Task: estimate the r2SCAN+U result for Ge1 Ni1 O5 Pt1 in P-1, #2.
Answer: maximum magnetic moment on an individual atom 1.65 μB, magnetization 0.00 T and ferromagnetic stabilization energy relative to the lowest competing magnetic order -1 meV per magnetic atom

Q: What does r2SCAN+U give for O27 Ru6 W4 in C2/m, #12 (remark: the magnetic order is undecided)?
A: The maximum magnetic moment on an individual atom is 0.98 μB, the magnetization is 0.04 T and the Fermi-level spin polarization magnitude is 19 %.

Q: What does r2SCAN give for O4 Ru1 Zr1 in P2$_{1}$2$_{1}$2, #18?
A: The maximum magnetic moment on an individual atom is 1.09 μB, the magnetization is 0.00 T and the ferromagnetic stabilization energy relative to the lowest competing magnetic order is -5 meV per magnetic atom.

Q: What does r2SCAN give for ScFe6Sn5Ge in P-6m2?
A: The maximum magnetic moment on an individual atom is 2.66 μB, the magnetization is 0.00 T, the Fermi-level spin polarization magnitude is 0.00 % and the ferromagnetic stabilization energy relative to the lowest competing magnetic order is -12 meV per magnetic atom.

Q: What does r2SCAN+U+rVV10 give for Mn1 Nb1 O6 P2 in P-1, #2 (remark: the magnetic order is undecided)?
A: The maximum magnetic moment on an individual atom is 4.24 μB and the ferromagnetic stabilization energy relative to the lowest competing magnetic order is -11 meV per magnetic atom.

Task: estimate the r2SCAN result for Co3 Si1 Sn1 in P4/nmm, #129 (remark: the magnetic order is undecided).
Answer: maximum magnetic moment on an individual atom 2.02 μB, magnetization 0.72 T, Fermi-level spin polarization magnitude 42 % and ferromagnetic stabilization energy relative to the lowest competing magnetic order 4 meV per magnetic atom